First-principles data

1. KNpTe2 in R-3m: r2SCAN+rVV10 number of electrons in occupied 3p states per K atom 6.0, K 3p-band center vs. VBM (occupied states) -14.46 eV, number of electrons in occupied 6d states per Np atom 1.9, number of electrons in occupied 5f states per Np atom 4.2, Np 5f-band center vs. VBM (occupied states) -0.88 eV, number of electrons in occupied 5s states per Te atom 1.7
2. Ca5Zn2Bi5 in C2/m: r2SCAN+rVV10 NN Zn–Bi separation 2.79 Å, NN Ca–Zn separation 2.98 Å, NN Ca–Bi separation 3.20 Å, shortest Bi–Bi distance 3.26 Å